Calculated properties

crystal, symmetry, case, theory, remark, formation energy of a close antisite pair [eV]
3R-CuInO₂, -, "(Cu_In + In_Cu) defect complex, charge: 0", r²SCAN, "ends as another defect, in which an exchanged atom lies far from the site that it was given", 2.40
C1 Si1 Zr3, Cmcm, "(Si_Zr + Zr_Si) defect complex, charge: 0", r²SCAN, -, 5.01